At the PBE level, MgZn5GaAl3O12 (Cm, #8) shows a mean Zn–neighbor distance (4 nearest neighbors) of 1.976 Å and a mean Mg–neighbor distance (4 nearest neighbors) of 1.960 Å.